Within r2SCAN+rVV10, Ca5Ge2Sb2 (Cmce, no. 64) is found to have a cohesive energy of 3.69 eV per atom, a mass density of 3.81 g/cm^3 and a DFT+SOC formation energy of -0.942 eV per atom.
Within r²SCAN, Ti12PdIn3 (P4/mmm, no. 123) is found to have a cohesive energy of 4.41 eV per atom and a mass density of 5.92 g/cm^3.
CePt4B (P6/mmm, no. 191) was studied in r²SCAN, where its cohesive energy equals 6.33 eV per atom and its mass density equals 15.61 g/cm^3.
Within r²SCAN, CeHTe (P63/mmc, no. 194) is found to have a cohesive energy of 4.23 eV per atom, a mass density of 6.69 g/cm^3 and a DFT+SOC formation energy of -1.368 eV per atom.